Calculated properties

Rb$_{2}$TiSb$_{2}$ (space group Ibam); r2SCAN+rVV10 shifted to the HSE06 gap; static index of refraction (electronic only) 3.19; optical dielectric constant 10.2; index of refraction at 589 nm 3.21; long-wavelength birefringence 1.788; birefringence Δn at 589 nm 1.692; E$_{onset}$ (direct absorption, α = 1/μm) 0.69 eV
a-Al–Zn–In–O (16.8 at.% Al, 15.1 at.% Zn, 11.2 at.% In and 57 at.% O); r2SCAN with HSE06's shift (remark: a learned potential made the glass); index of refraction at 633 nm 1.907
Na$_{3}$Pm$_{2}$AcSe$_{6}$ (space group C2/m); r2SCAN+rVV10; electron density-of-states effective mass 1.0 mₑ; effective density of states for electrons at room temperature 2.5e+19 cm^-3; energy difference between the first and second conduction bands 0.44 eV; effective mass of a hole (m*$_{h}$) 1.2 mₑ; density-of-states mass m$_{d}$* for holes 3.2 mₑ; N$_{v}$ at room temperature 1.5e+20 cm^-3
Ni$_{12}$AlAgCu$_{2}$ (space group P$\bar{1}$), ε$_{biax}$ = +3% in the (010) plane, all other strains zero; HSE; calculated E$_{gap}$ 0.00 eV
AlTiS$_{3}$ (space group C2/m); r2SCAN+U+rVV10; calculated density 3.06 g/cm³; signed distance to the hull of all other phases (positive above) 14 meV per atom
BiTi$_{8}$O$_{7}$ (space group Cmmm); r²SCAN; EFG tensor eigenvalue V$_{zz}$ for Bi 56.9 ×10²¹ V/m²; quadrupole asymmetry parameter for bismuth 0.10; modulus of the bismuth nuclear quadrupole coupling e²Qq/h 581 MHz; highest nuclear quadrupole resonance frequency of bismuth 96.7 MHz
Cu$_{6}$Se$_{2}$S (space group C2/m); r²SCAN; average partial charge on copper by Bader partitioning 0.35 e; average partial charge on selenium by Bader partitioning -0.59 e; average partial charge on sulfur by Bader partitioning -0.89 e
Mn$_{5}$ZnGa$_{4}$ (space group P4/mmm); r²SCAN (remark: the magnetic order is undecided); magnetic moment 0.34 Bohr magnetons per atom
La$_{4}$Fe$_{3}$Ru (space group R$\bar{3}$m); r²SCAN; max. atomic moment 2.45 μB; net magnetization 0.00 T; magnitude of the spin polarization at the Fermi level 0.00 %; energy gain of the FM state over the most stable alternative spin configuration -29 meV per magnetic atom
Na$_{3}$Ce$_{3}$PaS$_{8}$ (space group R$\bar{3}$m); r2SCAN+rVV10; N$_{v}$ at room temperature 5.2e+20 cm^-3; energy separation to the next valence band of the same spin 0.28 eV; magnitude of the VBM offset between spin channels 2.36 eV
Ca$_{2}$Cu$_{3}$GaGe$_{4}$ (space group P$\bar{4}$m2); r²SCAN; EFG tensor eigenvalue V$_{zz}$ for Ca 1.37 ×10²¹ V/m²; quadrupole asymmetry parameter for calcium 0.42; modulus of the calcium nuclear quadrupole coupling e²Qq/h 1.35 MHz; highest nuclear quadrupole resonance frequency of calcium 0.284 MHz; EFG tensor eigenvalue V$_{zz}$ for Ga -3.17 ×10²¹ V/m²; quadrupole asymmetry parameter for gallium 0.00
RbPb$_{2}$YF$_{8}$ (space group Pmmm); r2SCAN shifted to the HSE06 gap with spin–orbit coupling; static index of refraction (electronic only) 1.67; optical dielectric constant 2.79; index of refraction at 589 nm 1.69; long-wavelength birefringence 0.019; birefringence Δn at 589 nm 0.020; Abbe value 40
La2Ni3Si2 (space group C2/m), (001) surface, 11.9 Å film; r2SCAN+rVV10; near-Fermi-level density of states (DOS, window half-width ≈ 0.2 eV) 0.657 states/eV per atom
La$_{4}$AsSe$_{7}$ (space group P$\bar{4}$m2); DFT-LDA; near-Fermi-level density of states (DOS, window half-width ≈ 0.4 eV) 0.181 states/eV per atom
K2Na(NH2)3 (space group P42/m), (100) surface, ending in half a plane of K over Na, from the bulk band edges; HSE; conduction band minimum below the vacuum level 0.38 eV
CsSi(P$_{2}$O$_{7}$)F (space group P2$_{1}$), substitutional Ba on the Cs site; HSE; charge-state transition level (+1/−1) referenced to the VBM 5.19 eV; charge-state transition level (+1/−1) under the CBM 2.08 eV; charge-state transition level (−1/−3) referenced to the VBM 5.94 eV; charge-state transition level (−1/−3) under the CBM 1.33 eV
TaW3S8 (space group P-6m2), on the lattice of TaW3Se8; HSE; calculated E$_{gap}$ 0.00 eV
La$_{2}$Sc$_{2}$BiSb (space group I4mm); r2SCAN+rVV10; enthalpy of formation -0.95 eV atom⁻¹
Ti2VIr2CuAl2 (space group P-4m2); r2SCAN with spin–orbit coupling; spin-only saturation magnetization μ₀M_s 0.22 T
AgSO4·H2O (space group P-1); r²SCAN; electron effective mass along a direction 28° from [100] 15 mₑ; m$_{e}$* at 29° from the (010) plane normal 43 mₑ; electron effective mass m$_{e}$* (44° off the b-axis) 48 mₑ
Ag$_{2}$MgSiS$_{4}$ (space group I$\bar{4}$2m); r²SCAN; calculated density 3.80 g/cm³; signed distance to the hull of all other phases (positive above) 29 meV per atom; atomisation energy per atom 3.75 eV atom⁻¹
Y3Au (space group Pnma); r²SCAN; incompressibility 52 GPa
Pd(BF$_{4}$)$_{2}$ (space group C2/m); r2SCAN+rVV10 shifted to the HSE06 gap; E$_{onset}$ (direct absorption, α = 1/μm) 4.25 eV; calculated absorption edge offset above E$_{g}$ 0.01 eV; E$_{onset}$ (direct absorption, α = 10/μm) 5.78 eV; direct-transition absorption coefficient α(589 nm) 0.00 per μm; ideal solar cell efficiency for a 0.5 μm thick absorber with direct absorption only 0.0 %
monoclinic hafnia, In-Si pair (In$_\text{Hf}$–Si$_\text{Hf}$); HSE (remark: some electrons of In_Hf–Si_Hf(-2) may be the host's own); pair binding energy for In$_\text{Hf}^{-1}$ + Si$_\text{Hf}^{-1}$ → (In$_\text{Hf}$–Si$_\text{Hf}$)$^{-2}$ (positive = bound) 0.15 eV